Calculated properties

| crystal | space group | system | theory | remark | highest power factor over relaxation time (600 K) [×10¹⁰ W/(m K² s)] |
|---|---|---|---|---|---|
| Ge3SeTe2 | P3m1 | free carriers (electrons) | r²SCAN + spin-orbit coupling | The undoped crystal's own electrons and holes change the coefficient by 10 μV/K or more up to 10¹⁸ per cm³ at 600 K and up to 10¹⁹ at 900 K, and the second set's often at heavier doping and lower temperature too. Those values hang on the gap, and on giving electrons and holes the same relaxation time. r2SCAN usually makes a gap too narrow. HSE06 gives these bands a gap of 0.57 eV | 140 |